compound & space group & method & result \\
\hline
Mg2 Sc1 & P6/mmm & r2SCAN meta-GGA & elastic modulus c11 102 GPa; elastic modulus c12 24.5 GPa; elastic modulus c13 19.7 GPa; elastic modulus c33 90.6 GPa; elastic modulus c44 18.1 GPa \\
As4 Hf1 Ni2 Pd2 Ti1 Zr1 & Pm & r2SCAN meta-GGA & elastic modulus c11 205 GPa; elastic modulus c12 103 GPa; elastic modulus c13 90.9 GPa; elastic modulus c22 220 GPa; elastic modulus c23 108 GPa; elastic modulus c33 251 GPa \\
CrRhPt & C2/m & r2SCAN meta-GGA & elastic modulus c11 362 GPa; elastic modulus c12 147 GPa; elastic modulus c13 141 GPa; elastic modulus c22 441 GPa; elastic modulus c23 84.6 GPa; elastic modulus c33 442 GPa \\
MnC6N2H4Br2 & P21 & r2SCAN+rVV10 & elastic modulus c46 -5.5 GPa \\
Pd1 Pt1 Rh1 Ti1 & Pmmm & r2SCAN meta-GGA & elastic modulus c11 346 GPa; elastic modulus c12 180 GPa; elastic modulus c13 184 GPa; elastic modulus c22 345 GPa; elastic modulus c23 185 GPa; elastic modulus c33 346 GPa \\
F1 H5 Na6 & C2/m & r2SCAN meta-GGA & elastic modulus c11 59.7 GPa; elastic modulus c12 12.5 GPa; elastic modulus c13 11.5 GPa; elastic modulus c22 60.0 GPa; elastic modulus c23 11.5 GPa; elastic modulus c33 61.2 GPa \\
As12 Ba14 Sn3 & R3 & r2SCAN+rVV10 & elastic modulus c15 0.7 GPa \\
Ca4 In1 Si3 & Pmm2 & r2SCAN meta-GGA & elastic modulus c44 30.6 GPa; elastic modulus c55 38.6 GPa; elastic modulus c66 45.9 GPa \\
K1 Sm1 Te2 & R-3m & r2SCAN+rVV10 & elastic modulus c11 62.5 GPa; elastic modulus c12 16.3 GPa; elastic modulus c13 19.6 GPa; elastic modulus c33 46.6 GPa; elastic modulus c44 22.6 GPa; elastic modulus c14 9.5 GPa \\
dipotassium manganate & Pnma & r2SCAN+U & elastic modulus c11 65.3 GPa; elastic modulus c12 21.5 GPa; elastic modulus c13 19.2 GPa; elastic modulus c22 48.3 GPa; elastic modulus c23 17.4 GPa; elastic modulus c33 52.2 GPa \\
La5 Sb1 Te4 & I4/mmm & r2SCAN+rVV10 & elastic modulus c11 98.0 GPa; elastic modulus c12 69.2 GPa; elastic modulus c13 14.9 GPa; elastic modulus c33 148 GPa; elastic modulus c44 13.1 GPa; elastic modulus c66 70.1 GPa \\
Ca5 N6 Ti2 & P-1 & r2SCAN meta-GGA & elastic modulus c44 47.8 GPa; elastic modulus c55 27.6 GPa; elastic modulus c66 56.1 GPa; elastic modulus c14 -2.3 GPa; elastic modulus c15 -16.4 GPa; elastic modulus c16 6.7 GPa \\
Au2 In1 Ni1 O6 & C2/c & r2SCAN+U & elastic modulus c11 369 GPa; elastic modulus c12 135 GPa; elastic modulus c13 114 GPa; elastic modulus c22 349 GPa; elastic modulus c23 51.0 GPa; elastic modulus c33 153 GPa \\
Ga1 N2 Zr3 & P63/mmc & r2SCAN meta-GGA & elastic modulus c11 336 GPa; elastic modulus c12 98.8 GPa; elastic modulus c13 117 GPa; elastic modulus c33 292 GPa; elastic modulus c44 121 GPa \\
Cu2Zn3(SO4)2(OH)6·4H2O & P-1 & r2SCAN meta-GGA & elastic modulus c44 13.9 GPa; elastic modulus c55 12.4 GPa; elastic modulus c66 25.5 GPa; elastic modulus c14 -1.6 GPa; elastic modulus c15 -7.7 GPa; elastic modulus c16 2.7 GPa \\
Ba2 Co1 Mo1 O6 & Fm-3m & r2SCAN+U & elastic modulus c11 202 GPa; elastic modulus c12 109 GPa; elastic modulus c44 88.2 GPa \\